InNaRbF5 [C2/c] / DFT-r2SCAN / distance to the next valence band: 0.00 eV
potassium tetrabromogallate [R3c] / r2SCAN+rVV10 / distance to the next valence band: 0.00 eV
K4ZnP2 [R-3m] / r2SCAN+rVV10 / distance to the next valence band: 0.00 eV
Ag3BeF5 [I4/mcm] / DFT-r2SCAN / distance to the next valence band: 0.00 eV
Rh2ZnSe4 [Fd-3m] / DFT-r2SCAN / distance to the next valence band: 0.00 eV
PdPbCl4 [I-4m2] / r2SCAN+rVV10 / distance to the next valence band: 0.03 eV
Rb4BrCl3 [Cmmm] / r2SCAN+rVV10 / distance to the next valence band: 0.01 eV
Ga4CO4 [Cmc21] / DFT-r2SCAN / distance to the next valence band: 0.00 eV
alpha-praseodymium metaborate / DFT-r2SCAN / distance to the next valence band: 0.14 eV
InNaFr2Br6 [Fm-3m] / r2SCAN+rVV10 / distance to the next valence band: 0.00 eV
Pt2MgNa2O6 [C2/m] / DFT-r2SCAN / distance to the next valence band: 0.07 eV
Bi2OSF2 [Pmc21] / r2SCAN+rVV10 / distance to the next valence band: 0.01 eV